Simulation summary

AMSET in r2SCAN with spin-orbit coupling predicts that Mg15Hf16OsN32 (P-4m2) (temperature: 300, carriers: holes, doping: 19) has an AMSET-calculated hole mobility μh at 300 K of 12 cm2/V·s, a p-type Seebeck coefficient S (10¹⁹ cm⁻³, 300 K, AMSET) of 427 μV K⁻¹ and a p-type PF_max (AMSET, 300 K) of 11.9 μW/(cm K²).